First-principles data

Q: What does PET-OMAD-S (machine-learned potential) give for BiInS2 (R3m, No. 160)?
A: The cell volume V (hexagonal axes, Z = 3) is 305.2 Å³.

Q: What does PBE give for Sc4InN5 (I4/mmm)?
A: The volume of the unit cell is 236.3 Å³, the number of formula units Z is 2 and the volume per atom is 11.81 Å³.

Task: estimate the r2SCAN result for MgNb2O4 (Pmma).
Answer: unit cell volume 155.3 Å³, number of formula units Z 2 and volume per atom 11.09 Å³

Task: estimate the PBE result for Ge5SiN8 (Pm, No. 6).
Answer: cell volume V 174.7 Å³ and number of formula units Z 1

Q: What does PBEsol give for SnFe7 (I4/mmm, No. 139)?
A: The unit cell volume is 192.5 Å³ and the number of atoms in the cell is 16.

Q: What does MACE-MPA-0 (machine-learned potential) give for Zn3NaCsO4 (Cm, No. 8)?
A: The unit cell volume (Z = 2) is 270.1 Å³ and the volume per atom is 15.00 Å³.

Q: What does HSE06 give for TiGeO4 (I4_1md, No. 109)?
A: The volume of the conventional unit cell is 235.2 Å³ and the number of formula units Z is 4.

Task: estimate the r2SCAN result for Bi5InSr2 (Cmmm, No. 65).
Answer: cell volume V (Z = 2) 507.1 Å³

Task: estimate the r2SCAN result for Sr3Ni2 (Cmmm).
Answer: conventional cell volume (10 atoms) 316.5 Å³

Q: What does PBEsol+D3 give for magnesium fluoride (P-3m1, No. 164)?
A: The unit-cell volume is 34.37 Å³ and the number of atoms in the cell is 3.

Q: What does PBEsol give for PdZr3 (Pm-3n, No. 223)?
A: The cell volume V is 158.2 Å³ and the number of formula units Z is 2.

Task: estimate the PBEsol result for Nb2LaCaO6 (R32, No. 155).
Answer: unit cell volume (hexagonal axes, 30 atoms) 378.0 Å³

Q: What does r2SCAN give for TiCa4N4 (P-1, No. 2)?
A: The unit cell volume (Z = 2) is 282.1 Å³ and the volume per atom is 15.67 Å³.

Q: What does PBEsol give for LiZrPdGa (P-43m)?
A: The conventional cell volume is 247.7 Å³ and the number of atoms in the cell is 16.

Task: estimate the BEEF-vdW result for ZnBa (P4/mmm, No. 123).
Answer: volume of the conventional unit cell 70.57 Å³ and number of formula units Z 1

Q: What does r2SCAN give for UIr2 (Fd-3m) (remark: doubtful)?
A: The cell volume V (Z = 8) is 427.7 Å³.

Q: What does r2SCAN give for AlPt2 (Pmma, No. 51)?
A: The unit cell volume is 351.0 Å³ and the number of atoms in the cell is 24.

Task: estimate the r2SCAN result for RhMgCa2O6 (R-3, No. 148) (remark: not the ground state).
Answer: unit cell volume (hexagonal axes) 343.4 Å³ and number of atoms in the cell 30

Q: What does r²SCAN+D3(BJ) give for Na2Rb3Br5 (I4/mmm, No. 139)?
A: The volume of the conventional unit cell is 705.7 Å³ and the number of formula units Z is 2.

Task: estimate the PET-OMAD-S (machine-learned potential) result for Bi6AlGa5 (P3m1, No. 156).
Answer: unit cell volume (Z = 1) 380.5 Å³ and volume per atom 31.70 Å³

Q: What does PBEsol give for CoZr2Si2 (C2/m, No. 12)?
A: The conventional cell volume is 312.1 Å³ and the number of atoms in the cell is 20.

Task: estimate the r2SCAN result for VFe6Ge (R-3m).
Answer: unit cell volume (hexagonal axes) 289.7 Å³ and number of atoms in the cell 24

Task: estimate the PBEsol result for AgFr4Br3 (Cmmm, No. 65).
Answer: unit cell volume (Z = 2) 801.1 Å³

Q: What does HISS give for Sn2Zn2HgTe5 (Imm2, No. 44) (remark: doubtful: it relaxed to a cell whose proportions differ from the given one's by over 8%)?
A: The unit cell volume is 593.2 Å³ and the number of formula units Z is 2.